First-principles data

Within HSE06, Be1 Te4 Zn3 in I-42m, no. 121 is found to have a calculated least direct gap of 2.82 eV.
Within HSE06, Cl6 Co1 K1 Ru1 in C2, no. 5 is found to have a calculated least direct gap of 2.10 eV.